Crystal; Space group; System; Theory; Remark; Result
K3Pm2TbS6; C2/m, No. 12; -; HSE; 4f levels left out; computed direct band gap 3.51 eV
BaSrMgAs2; Cmc21, No. 36; at p = 0.5 GPa; GGA-PBEsol; doubtful; "relative permittivity ε_r (electronic contribution, averaged over directions) 9.321; long-wavelength refractive index n_∞ averaged over polarisation directions 3.053"
Hf2Zr3C5; C2/m, No. 12; (100)-oriented surface, 9.5 Å thick layer; HSE; -; computed E_g 0.00 eV
CuTa2Sb3; P-4m2, No. 115; -; HSE; -; density of states within about 0.2 eV of the Fermi energy 0.455 states/eV per atom
C12H8N2O7S; Cc, No. 9; -; r2SCAN+rVV10 shifted to the HSE06 gap; -; "direct absorption edge (α = 1 μm⁻¹) 3.84 eV; computed E_onset − E_g 0.09 eV; direct absorption edge (α = 10 μm⁻¹) 3.96 eV; direct-transition absorption coefficient α(589 nm) 0.00 per μm; ideal PCE at 0.5 μm absorber thickness (direct transitions only) 0.2 %"
RbIn2CrBr6; P21/c, No. 14; -; r2SCAN+U+rVV10; -; "energy above the convex hull 71 meV/atom; density 4.39 g/cm³"
MgNbRu2; Fm-3m, No. 225; -; r²SCAN; metallic, and in good metals electrons carry most of the heat; "Pugh's ductility index (B/G) 2.27; longitudinal speed of sound 6.06 km s⁻¹; transverse sound velocity 3.19 km s⁻¹; mean sound speed 3.57 km s⁻¹; Debye temp. 430 K; κ_min 1.1 W/(m K)"
Ba3Sb2; P-3m1, No. 164; absolute temperature 300 K; r2SCAN+rVV10; -; "κ_lat 1.2 W/(m K); κ_L (isotopically pure) 1.2 W/(m K); lattice thermal conductivity κ_L for 100 nm grains 0.87 W/(m K); thermal diffusivity α (lattice only) 1.3 mm²/s; isochoric heat capacity per unit volume 0.93 MJ/(m³ K); heat-capacity-weighted anharmonic linewidth (% of frequency) 3.2"
KPuO(AsO4); C2/c, No. 15; -; r²SCAN; -; computed E_g 0.93 eV
BiGaTe; Cm, No. 8; -; r2SCAN+rVV10 and r2SCAN; signs depend on the cell's orientation; "e31 coefficient 0.08 C m⁻²; e32 coefficient 0.09 C m⁻²; e33 coefficient 0.06 C m⁻²; e35 coefficient 0.13 C m⁻²"
Ba6GeP2; C2/m, No. 12; -; r2SCAN+rVV10; -; elastic stiffness constant C46 -1.5 GPa
Tl2HfI4Br2; C2/m, No. 12; -; r2SCAN+rVV10; -; "electron effective mass m_e* along the b direction 0.65 mₑ; effective electron mass at 19° to the c direction 1.1 mₑ; conduction-band effective mass 19° off the bc-plane normal 6.3 mₑ"